compound  symmetry  system  method  remark  surface energy [J m-2]
beta-AgO₃V (010)  Cm, no. 8  -  r2SCAN  -  0.7
MoSi  P4/nmm  (110) surface, ending in MoSi over MoSi  r2SCAN  -  2.2
CuF₄Fe₂O₂ (111)  P4₂/mnm, no. 136  -  r2SCAN+rVV10  -  1.0
Bi₂Pd₂Sr (112̄)  P2₁/m, no. 11  -  r2SCAN+rVV10  -  0.8
In₃PdPt₂Sc₃ (101̄0)  P6̄2m, no. 189  terminated by half a layer of ScPdIn over In  r2SCAN  -  1.4
Au₃Hf (010)  Pmmn, no. 59  terminated by half a layer of Au over HfAu  r2SCAN  -  1.4
Al₃O₆Pt₇ (0001)  R3̄m, no. 166  -  r2SCAN  -  1.4
Ga₄HfV₂ (101)  I4/mmm, no. 139  -  r2SCAN  -  1.5
AgGaMg₂S₄ (100)  Pmn2₁, no. 31  -  r2SCAN  -  0.6
As₅ScY₄ (001)  I4/m, no. 87  8.5 Å film  PET-OMat-S (machine-learned potential)  -  0.6
LuScO2  R-3m  (01-12) surface  r2SCAN+rVV10  -  1.1
AgAu₅ (101̄0)  P6̄2m, no. 189  8.6 Å film  EAM (force field)  -  1.2
VTc  Pm-3m  (110) surface, 10.6 Å film  MACE-MPA-0 (machine-learned potential)  -  2.8
Au2Al  Pnma  (001) surface, 4.4 Å film  HSE06  doubtful: it includes the strain energy of another functional's geometry  1.1
BaMgO₅Y₂ (001)  Pnma, no. 62  -  r2SCAN  -  1.4
Cr₅Ga (010)  Cmmm, no. 65  -  r2SCAN  -  2.1